Calculated properties

NbWSi [P-62m, #189] by DFT-PBE → conventional cell volume 139.9 Å³, number of atoms in the cell 9
MgHg7O8 [Cm] by DFT-PBEsol → conventional cell volume (32 atoms) 516.9 Å³, volume per atom 16.15 Å³
Sc2BC2 [I4/mmm] by PET-OMAD-S (machine-learned potential) → conventional cell volume (10 atoms) 115.2 Å³
In4AlSb5 [R-3m, #166] by DFT-PBEsol → conventional cell volume (hexagonal axes) 797.8 Å³, number of formula units Z 3, volume per atom 26.59 Å³
HfZr2SiO8 [P-4m2, #115] by DFT-PBE → conventional cell volume 131.5 Å³, number of formula units Z 1
Hf2ZrGeO8 [R3m, #160] by DFT-r2SCAN → conventional cell volume (hexagonal axes) 374.6 Å³, number of atoms in the cell 36
Cu3SbI6 [P31m, #157] by r2SCAN+rVV10 → conventional cell volume 325.3 Å³, number of atoms in the cell 10
BaSrZr2O6 [I-42m, #121] by MACE-MPA-0 (machine-learned potential) → conventional cell volume 298.2 Å³, number of formula units Z 2
LaF2 [Fm-3m, #225] by DFT-PBE → conventional cell volume 206.9 Å³, number of formula units Z 4
AuGaTe2 [P3m1, #156] by DFT (LDA) → conventional cell volume (Z = 1) 117.1 Å³
Cu3Au-type Ni3Mn by DFT (LDA) → conventional cell volume 41.77 Å³, number of formula units Z 1, volume per atom 10.44 Å³
Li2Pb2Se3 [C2/m, #12] by DFT-r2SCAN → conventional cell volume (14 atoms) 363.5 Å³
CrB-type YGe by SevenNet-l3i5 (machine-learned potential) → conventional cell volume (8 atoms) 183.9 Å³
wurtzite CuI by GFN1-xTB (tight binding) → conventional cell volume 118.9 Å³, number of formula units Z 2, volume per atom 29.72 Å³
Ga4TeSeS2 [Cm, #8] by MACE-MPA-0 (machine-learned potential) → conventional cell volume 400.0 Å³, number of atoms in the cell 16
orthorhombic NiGe by r2SCAN-L → conventional cell volume (Z = 4) 108.5 Å³, volume per atom 13.56 Å³